The 237Np nuclear gamma resonance (NGR) spectrum of HgNpSnBr6 (P312, #149) was studied in r2SCAN+rVV10, where its Np Mössbauer shift δ (w.r.t. NpAl2) equals 1 mm/s. Within r2SCAN, the 237Np nuclear gamma resonance (NGR) spectrum of TlNpSn2I8 (P2/m, #10) is found to have a Np Mössbauer shift δ (w.r.t. NpAl2) of 28 mm/s. The 237Np nuclear gamma resonance (NGR) spectrum of Np2O4F (C2/m, #12) was studied in r2SCAN, where its Np Mössbauer shift δ (w.r.t. NpAl2) equals -17 mm/s. The 237Np nuclear gamma resonance (NGR) spectrum of RbTlNpF6 (P-31c, #163) was studied in r2SCAN, where its Np Mössbauer shift δ (w.r.t. NpAl2) equals -6 mm/s. Within r2SCAN+rVV10, the 237Np Mössbauer spectrum of K3NaNp3Se8 (R-3m) is found to have a Np Mössbauer shift δ (w.r.t. NpAl2) of 1 mm/s. The 237Np nuclear gamma resonance (NGR) spectrum of Tl2LaNpSe4 (P2/m, #10) was studied in r2SCAN+rVV10, where its Np Mössbauer shift δ (w.r.t. NpAl2) equals 23 mm/s. Within r2SCAN, the 237Np Mössbauer spectrum of TlNpSnCl6 (P-31c) is found to have a Np Mössbauer shift δ (w.r.t. NpAl2) of 30 mm/s. Within r2SCAN, the 237Np nuclear gamma resonance (NGR) spectrum of Cs2NpI4Cl2 (C2/m, #12) is found to have a Np Mössbauer shift δ (w.r.t. NpAl2) of -1 mm/s. Within r2SCAN, the 237Np Mössbauer spectrum of Ba3CeNp2O9 (P-3m1) is found to have a Np Mössbauer shift δ (w.r.t. NpAl2) of -13 mm/s. The 237Np nuclear gamma resonance (NGR) spectrum of Cs2AgNpI6 (P-3m1, #164) was studied in r2SCAN, where its Np Mössbauer shift δ (w.r.t. NpAl2) equals 28 mm/s. The 237Np nuclear gamma resonance (NGR) spectrum of Cs3Tl2NpCl9 (P-3m1, #164) was studied in r2SCAN, where its Np Mössbauer shift δ (w.r.t. NpAl2) equals -4 mm/s.